compound  space group  case  theory  remark  result
SrGe₂O₅  No. 2  -  r²SCAN  -  mean on-site force constant Φii of Sr 154 N/m; mean on-site force constant Φii of Ge 476 N/m; mean on-site force constant Φii of O 252 N/m
Fm-3m NaBr(100) on P21/c As2S3(010), fit 2  -  -  r²SCAN+rVV10 with HSE06 band edges  -  valence band offset (NaBr relative to As₂S₃) -0.656 eV; conduction band offset (NaBr relative to As₂S₃) 1.98 eV
Mg₃Ag₇Ga₂  No. 139  -  Meep, on r²SCAN  -  wire grid polarizer contrast ratio at 193 nm 5.4 dB; pass-axis transmittance of the wire grid at 193 nm 19 %
MnCuZn₆  No. 123  (001) biaxial strain, ε = -1%  r²SCAN  -  density of states within about 0.2 eV of the Fermi energy 0.277 states/eV per atom; spin polarization around the Fermi energy -24.99 %; largest single-site spin moment (m_max) 3.658 μB; average in-plane stress (tensile positive) -0.280 GPa
Sr4Nb2O9  C2/c  -  r²SCAN  -  ΔEf -3.18 eV per atom
Sr₈Ru₄WTeO₂₄  No. 2  -  r²SCAN  -  ΔEf -2.24 eV per atom
CdTe  -  N migration by the interstitial mechanism, zinc-blende, charge 0, unpaired electrons: 1  RPA+ on r²SCAN's orbitals  The search reached its limit of time before it had tried every likely hop, so a lower path is likelier than usual; this method missed its lab check  migration energy Em for 3D transport 0.92 eV
Tl₂GeTe₃O₁₂  No. 166  -  r²SCAN  -  ΔE_hull 0.0 meV atom⁻¹; cohesive energy (E_coh) 3.89 eV per atom; D_calc 7.02 g/cc; formation energy with SOC -1.134 eV per atom
ZnSnSb₂ (100) (I4̄2d)/ZnTe (100) (F4̄3m), coincidence cell 2  -  -  r²SCAN+rVV10  -  smallest atom-to-atom distance between the two slabs 2.54 angstrom; interfacial dipole -1.16 eV
C18H4Cl4As4S4  P-1  at 1 GPa  rVV10  without LO-TO splitting  ω_max(Γ) 3116 cm⁻¹
Ag₂Cu₃Al₂  No. 12  -  r²SCAN+SOC  -  ΔEf -0.10 eV per atom
CdGa₄As₄Se  No. 160  -  r²SCAN  -  vibrational Helmholtz energy A_vib at 50 K 30 meV atom⁻¹; vibrational Helmholtz energy A_vib at 100 K 26 meV atom⁻¹; vibrational Helmholtz energy A_vib at 200 K 6 meV atom⁻¹; vibrational Helmholtz energy A_vib at 298 K -25 meV atom⁻¹; vibrational Helmholtz energy A_vib at 600 K -163 meV atom⁻¹; vibrational Helmholtz energy A_vib at 1000 K -405 meV atom⁻¹